{"formula": "KNiGa₂(PO₄)₃·2H₂O", "sg": "C2/c", "xc": "r2SCAN+U", "vibrational entropy at 50 K [J/(mol K)]": 32, "vibrational entropy at 100 K [J/(mol K)]": 110, "vibrational entropy at 200 K [J/(mol K)]": 265, "vibrational entropy at 298 K [J/(mol K)]": 400, "vibrational entropy at 600 K [J/(mol K)]": 712, "vibrational entropy at 1000 K [J/(mol K)]": 985}
{"formula": "BaGe₂PtSn", "sg": "I4mm", "xc": "r²SCAN", "E_hull [meV/atom]": 20, "cohesive energy of the solid [eV per atom]": 4.42, "DOS(E_F) [per eV per atom]": 0.34, "unrenormalised electronic heat capacity coefficient [mJ/(mol K²)]": 4.05, "mass per unit volume [g/cm³]": 8.42, "ΔE_f with SOC [eV per atom]": -0.667}